{"formula": "CsAuCl4 (cesium tetrachloroaurate)", "sg": "No. 15", "case": "(10-1) face, Cl-terminated, with Cl and CsAu beneath, from the bulk band edges", "xc": "hybrid DFT (HSE06)", "E_vac − E_VBM [eV]": 8.0}
{"formula": "BiHP4O12 (010) surface", "sg": "No. 2", "case": "terminated by H (out of HO), with O, O, P, O (out of HO) and PO beneath, from the bulk band edges", "xc": "hybrid DFT (HSE06)", "E_vac − E_VBM [eV]": 9.1}
{"formula": "Ba2PaP3", "sg": "No. 12", "xc": "DFT (r2SCAN)", "r2SCAN-calculated gap in the absence of spin-orbit effects [eV]": 0.86}
{"formula": "orthorhombic Sr2Si", "sg": "Pnma", "case": "holes", "xc": "r2SCAN+SOC", "remark": "The undoped crystal's own electrons and holes change the coefficient by 10 μV/K or more up to 10¹⁸ per cm³ at 600 K and up to 10¹⁹ at 900 K, and the second set's often at heavier doping and lower temperature too. Those values, of which some even have their sign reversed, hang on the gap, and on giving electrons and holes the same relaxation time. r2SCAN usually makes a gap too narrow", "thermoelectric power (TEP) at 900 K with doping of 1e+18 per cubic centimetre [μV K⁻¹]": -189, "thermoelectric power (TEP) at 900 K with doping of 1e+19 per cubic centimetre [μV K⁻¹]": 320, "thermoelectric power (TEP) at 900 K with doping of 1e+20 per cubic centimetre [μV K⁻¹]": 326, "thermoelectric power (TEP) at 900 K with doping of 1e+21 per cubic centimetre [μV K⁻¹]": 152}
{"formula": "Nb2RhSi2", "sg": "No. 12", "xc": "DFT (r2SCAN)", "ε″ (interband, 0.5 eV)": 57, "ε″ (interband, 0.75 eV)": 43, "ε″ (interband, 1 eV)": 39, "ε″ (interband, 1.25 eV)": 32, "ε″ (interband, 1.5 eV)": 26, "ε″ (interband, 2 eV)": 26}
{"formula": "Heusler Co2FeGa (331) surface", "xc": "DFT (r2SCAN)", "vacuum work function [eV]": 4.4}
{"formula": "KTlCuCl3", "sg": "No. 63", "xc": "r2SCAN+rVV10", "effective mass of electrons [m0]": 0.51}
{"formula": "beta-tantalum oxynitride", "xc": "r2SCAN+rVV10 with independent particles and HSE06's gap, at long wavelengths", "IPA birefringence Δn(0) in the static limit": 0.200, "static refractive index in the independent-particle approximation": 2.68}